DFT results

Ba3ZnP3 (space group Cmce) | r²SCAN+rVV10 | net magnetization: 0.032 T | spin polarization ratio at the Fermi level: -29 %